cubic Sr2Ca6Ni [Fm-3m] by DFT-r2SCAN => net magnetization 0.13 μ_B/atom
triclinic ordered Al0.125In0.125Ga0.75Te0.5Se0.5 [P1] by rev-vdW-DF2 (remark: doubtful: the gap is so narrow that the bands may be inverted) => effective mass of electrons 0.09 mₑ
trigonal Mo3S2Se4 [P-3m1] by HSE12s => calculated E_gap 0.00 eV
tetragonal LaNi4P2 [P4_2/mnm] by DFT-r2SCAN => formation energy -0.73 eV/atom
monoclinic Tl3Sc2UTe6 [C2/m] by r2SCAN+rVV10 shifted to the HSE06 gap => calculated absorption onset relative to the band gap 0.02 eV, threshold energy for direct absorption of 10 per micrometer 1.03 eV, direct contribution to the absorption coefficient at 589 nm 4.8 per μm, ideal solar conversion efficiency of a 0.5 micron thick PV cell without phonon-assisted absorption 27.1 %
orthorhombic In2Se3 [Imm2], O atom occupying a Se lattice site (OSe), Wyckoff position 4d (0, 0.35, 0.21), growth conditions most favorable for the defect by r2SCAN+rVV10 with HSE06 band edges => formation energy ΔE_f with the Fermi level at the center of the bandgap 1.05 eV
tetragonal V4Ni5Rh4 [I4/m] by DFT-r2SCAN => R at λ = 450 nm 69 %, R at λ = 550 nm 68 %, R at λ = 633 nm 66 %, R at λ = 650 nm 66 %
monoclinic Ag13In5 [Pm] by DFT-r2SCAN => mean Ag Bader volume 18.7 Å3, mean In Bader volume 18.9 Å3
monoclinic ScZrC [C2/m] by DFT-r2SCAN => Sc 3d projected DOS at the Fermi level (states/eV per Sc atom) 0.71, Zr 4d projected DOS at the Fermi level (states/eV per Zr atom) 0.99, C 2p projected DOS at the Fermi level (states/eV per C atom) 0.082
monoclinic VP2O7(100) slab [P2_1], O-terminated, with O beneath, from the bulk band edges by r2SCAN+U => conduction band minimum below the vacuum level 7.08 eV
RbAgH2Br4 [I222], (010) surface, 12.1 Å film by HISS => calculated direct gap E_g,dir 4.954 eV
monoclinic Cs2Ba3I8 [C2/m] by r2SCAN+rVV10 => energy above the convex hull 106 meV per atom, cohesion energy 3.44 eV/atom, calculated density 3.68 g/cm3, heat of formation with spin-orbit effects included -1.900 eV/atom
triclinic C14H12N4O3 [P-1] by r2SCAN+rVV10 => elastic constant C45 2.1 GPa, elastic constant C46 -1.5 GPa, elastic constant C56 -0.9 GPa
orthorhombic TaPdAu [Imm2] by DFT-r2SCAN => shear modulus μ 84.1 GPa, Young's modulus E 224 GPa, negative ratio of transverse to axial strain 0.33, calculated density 16.5 g/cm3, K 218 GPa, Ranganathan–Ostoja-Starzewski anisotropy index 1.2
Sr3P2S8 [R-3c] by r2SCAN+rVV10 => elastic constant C11 45.2 GPa, elastic constant C12 22.0 GPa, elastic constant C13 22.4 GPa, elastic constant C33 65.4 GPa, elastic constant C44 6.9 GPa, elastic constant C14 1.4 GPa
monoclinic Sr2AlGe2 [C2/m] by DFT-r2SCAN => minimum Ge–Ge interatomic distance 2.47 angstrom, Al–Ge nearest-neighbor distance 2.50 angstrom, Sr–Ge nearest-neighbor distance 3.19 angstrom
orthorhombic TiTaMo4(100) slab [Cmmm], 8.9 Å thick film by DFT-r2SCAN => average nearest-neighbor distance 2.651 angstrom, slab thickness d between the centres of the outermost atoms 6.611 angstrom, shortest interatomic distance 2.599 angstrom
AlInN2(100) (Pmc2_1) [wurtzite (11-20)]/P(010) (Cmce) stack by r2SCAN+rVV10 with HSE06 band edges => valence-band edge of AlInN2 above that of P -1.29 eV, conduction-band edge of AlInN2 above that of P 0.83 eV
trigonal SbSe [P-3m1] by r2SCAN+rVV10 => elastic constant C11 90.4 GPa, elastic constant C12 26.6 GPa, elastic constant C13 22.7 GPa, elastic constant C33 30.5 GPa, elastic constant C44 21.2 GPa, elastic constant C14 11.6 GPa
tetragonal BaLa2Nb2O9 [I4/mmm], +1% strain applied along the [100] axis by DFT-PBEsol => energy difference ΔE with respect to the unstrained lattice 1.061 meV per atom, uniaxial tensile stress (negative in compression) 2.577 GPa
monoclinic V8Cr2Ir [C2/m] by DFT-r2SCAN => Re(ε) at 633 nm -0.07, absorptive part ε_2 of the complex permittivity for 633 nm light 30
Pd6Al5 [Immm] by DFT-r2SCAN => formation energy -0.82 eV/atom
CrHPO3·2H2O [P212121] by r2SCAN+U and HSE06 => elastic constant C44 17.0 GPa, elastic constant C55 23.3 GPa, elastic constant C66 26.7 GPa
TiFe2Pt [P4/mmm], (111) surface, ending in TiFe2Pt over TiFe2Pt by DFT-r2SCAN => work function Φ 4.72 eV